With MACE-MPA-0 (machine-learned potential), we obtain for CdPbTe2 in R3m a unit cell volume (hexagonal axes, Z = 6) of 1013 Å³. Calculations on trigonal Hf2ZrSe2Te4 in P3m1 with r²SCAN+D3(BJ) yield a cell volume of 261.3 Å³ and a number of formula units Z of 1. Calculations on cubic V6PtIn in Pm-3 with LDA yield a conventional cell volume of 109.2 Å³ and a number of atoms in the cell of 8. With EAM (force field), we obtain for monoclinic Co4Pd3Pt2 in C2/m a unit cell volume (18 atoms) of 237.4 Å³ and a volume per atom of 13.19 Å³. Calculations on Pb3As2O8 in C2 with PBEsol yield a unit cell volume of 394.8 Å³, a number of formula units Z of 2 and a volume per atom of 15.19 Å³. Calculations on SrNbF6 in R-3m with r²SCAN yield a cell volume (hexagonal axes) of 508.6 Å³ and a number of atoms in the cell of 24. With r²SCAN, we obtain for NaMnF3 in Pm-3m (remark: not the ground state) a conventional cell volume (Z = 1) of 70.61 Å³ and a volume per atom of 14.12 Å³. Calculations on tetragonal K2ZnSn2Se6 in P4/ncc with PBE+D3 yield a unit cell volume (Z = 4) of 1288 Å³. Calculations on orthorhombic In3MnFe2O9 in Cmcm with PBE+U yield a unit cell volume of 733.8 Å³, a number of atoms in the cell of 60 and a volume per atom of 12.23 Å³. With LDA, we obtain for orthorhombic MnRhNiIn in Pmmm a cell volume V (Z = 1) of 54.90 Å³. With PBEsol, we obtain for tetragonal YAg2 in I4/mmm a volume of the unit cell of 123.1 Å³ and a number of atoms in the cell of 6. With PBEsol, we obtain for orthorhombic InAlGa2Sb4 in Pmm2 a volume of the unit cell of 245.1 Å³ and a number of atoms in the cell of 8. Calculations on tetragonal CoRhNi4Zn2C2 in I4/mmm with PBEsol yield a cell volume (20 atoms) of 212.9 Å³ and a volume per atom of 10.64 Å³. Calculations on monoclinic Fe2PtNi in C2/m with MACE-MPA-0 (machine-learned potential) yield a cell volume of 103.0 Å³ and a number of atoms in the cell of 8. With r²SCAN+rVV10, we obtain for triclinic C16H16N2O5S in P-1 a cell volume of 747.2 Å³ and a number of formula units Z of 2. Calculations on triclinic BaCdAs2O7 in P-1 with PBEsol yield a unit cell volume (Z = 2) of 321.1 Å³. With PBEsol, we obtain for trigonal Ge3Si in P-3m1 a unit cell volume of 177.1 Å³ and a number of formula units Z of 2. With PET-OMat-S (machine-learned potential), we obtain for tetragonal Ti2Ir3Ni2Al3 in P4mm a volume of the unit cell of 136.5 Å³ and a number of formula units Z of 1. With PET-OMat-S (machine-learned potential), we obtain for CuZn3Ga in Cmcm a cell volume V (Z = 4) of 300.8 Å³. With rev-vdW-DF2, we obtain for monoclinic NaH2I in P21/m a volume of the unit cell of 191.6 Å³ and a number of formula units Z of 2. With r²SCAN, we obtain for monoclinic Mn4Zn5Ga2 in P2/m a volume of the conventional unit cell (11 atoms) of 160.8 Å³ and a volume per atom of 14.62 Å³. Calculations on hexagonal BaCaSbH in P-6m2 with HSE06 yield a cell volume of 114.2 Å³, a number of formula units Z of 1 and a volume per atom of 28.55 Å³. With MACE-MPA-0 (a learned potential that was trained on PBE), at its own relaxed structure and not DFT's, we obtain for zinc-blende BeS a cell volume V (Z = 4) of 114.8 Å³. With r²SCAN+D3(BJ), we obtain for tetragonal AgAlSe2 in P-4m2 a conventional cell volume of 96.98 Å³, a number of atoms in the cell of 4 and a volume per atom of 24.25 Å³.